Computed values

Compound  Space group  Functional  Remark  Activation barrier E_a for H2O(ads) dissociation calculated with the RPBE functional [eV]  RPBE energy of the H2O dissociation transition state relative to the gas-phase molecule and clean surface [eV]
(01-12) N3YZr2 surface  #164  RPBE  on (01−12), O next to Y, H to N and Y  0.12  -0.35
(111) Ba2GePdSi2 surface  #25  RPBE  on the Si side of (111), O nearest to Ba, H to Si  0.18  -0.35